Q: What does PBEsol+D3(BJ) give for Au3Cu2 (P-3m1)?
A: The unit cell volume (5 atoms) is 77.09 Å³ and the volume per atom is 15.42 Å³.

Task: estimate the HSE06 result for Y2Ba2O5 (C2/m).
Answer: volume of the unit cell (Z = 2) 310.7 Å³

Task: estimate the AM05 result for chalcopyrite AlLiTe2.
Answer: unit cell volume 481.4 Å³ and number of atoms in the cell 16

Task: estimate the PBE result for SnCu (P4/mmm).
Answer: unit cell volume (Z = 1) 38.17 Å³

Task: estimate the LDA result for Y3PSb2 (Fmmm).
Answer: volume of the unit cell (24 atoms) 614.6 Å³

Q: What does MACE-MPA-0 (machine-learned potential) give for Ta3Ir4Al (P4/mmm)?
A: The unit cell volume (Z = 1) is 124.1 Å³.

Task: estimate the r2SCANh result for Os2RuV2Te (I4/mmm).
Answer: unit cell volume 431.8 Å³, number of formula units Z 4 and volume per atom 17.99 Å³

Task: estimate the PET-OMat-S (machine-learned potential) result for Si3C (R3m).
Answer: unit cell volume (hexagonal axes, 12 atoms) 178.1 Å³

Q: What does PBEsol give for KHBr2 (R-3m)?
A: The volume of the unit cell (hexagonal axes, Z = 3) is 430.4 Å³.

Q: What does PBEsol give for vacancy-ordered double perovskite TiK2Cl6 (Fm-3m)?
A: The cell volume is 917.1 Å³ and the number of atoms in the cell is 36.

Q: What does HSE06 give for Pd2LaSb (R-3m)?
A: The unit cell volume (hexagonal axes, 12 atoms) is 267.2 Å³.

Task: estimate the PBEsol result for Cu4Pd (C2/m) (remark: doubtful: it relaxed to a cell whose proportions differ from the given one's by over 8%).
Answer: unit-cell volume 120.3 Å³ and number of atoms in the cell 10

Task: estimate the MS2 result for BeCsAs (P-6m2).
Answer: volume of the unit cell (Z = 1) 78.49 Å³

Q: What does HSE06 give for SrSn4Se4S (Immm)?
A: The unit-cell volume (20 atoms) is 549.4 Å³.

Task: estimate the PBE result for Nb3CN2 (P6322).
Answer: cell volume 131.8 Å³ and number of atoms in the cell 12

Task: estimate the r2SCAN+U result for V4MgO10 (Amm2).
Answer: cell volume 404.7 Å³ and number of atoms in the cell 30